crystal; space group; functional; result
Rb3TaS4; I-43m, cubic; PBE; volume of the conventional unit cell (16 atoms) 547.5 Å³
SnSb; R3m, rhombohedral; optB88-vdW; "volume of the conventional unit cell (hexagonal axes) 426.3 Å³; number of atoms in the cell 12; volume per atom 35.53 Å³"
SnSi5C6; P31m, trigonal; r²SCAN; volume of the conventional unit cell (Z = 1) 133.6 Å³
luzonite-type In3GaAs4; P-43m; r²SCAN; "volume of the conventional unit cell 215.8 Å³; number of formula units Z 1"